The (01-15) surface of ScAlCO in R-3m was studied in r2SCAN, where its E_surf equals 1.7 J m⁻².